DFT results

[PET-MAD-S 1.6+D3(BJ) (machine-learned potential)] Rb2BrI (space group P4/mmm): volume of the unit cell = 152.5 Å³, number of atoms in the cell = 4
[HSE06] trigonal NaLiCa2In2F12 (space group P3, no. 143): unit cell volume = 206.0 Å³, number of formula units Z = 1, volume per atom = 11.45 Å³
[r2SCAN] rhombohedral CsNa3Th2F12 (space group R3, no. 146): unit cell volume (hexagonal axes) = 884.0 Å³, number of formula units Z = 3
[r2SCAN] orthorhombic YScGe3 (space group C222_1, no. 20): cell volume V = 415.0 Å³, number of atoms in the cell = 20
[LAK] orthorhombic VAu2 (space group Cmcm, no. 63): unit cell volume = 216.2 Å³, number of formula units Z = 4, volume per atom = 18.02 Å³
[r2SCAN] B19′ ZrCu: volume of the unit cell = 69.72 Å³, number of atoms in the cell = 4
[HSEsol] demicheleite-(Cl) (BiSCl) (space group Pnma): cell volume = 310.1 Å³, number of atoms in the cell = 12
[SevenNet-l3i5 (machine-learned potential)] A15 Ta3Si (space group Pm-3n): unit cell volume (8 atoms) = 133.4 Å³
[r2SCAN+rVV10] rhombohedral Cr5O12Cl3 (space group R3, no. 146): unit cell volume (hexagonal axes) = 1004 Å³, number of atoms in the cell = 60, volume per atom = 16.73 Å³
[PET-OMat-S (machine-learned potential)] triclinic CaEuMg4Cu4 (space group P-1, no. 2): unit cell volume (10 atoms) = 217.5 Å³
[LDA] rhombohedral AlIn3O6 (space group R3, no. 146): volume of the unit cell (hexagonal axes) = 340.2 Å³, number of formula units Z = 3
[LDA] tetragonal Zr2SnGeO8 (space group I-42m, no. 121): unit cell volume = 254.3 Å³, number of formula units Z = 2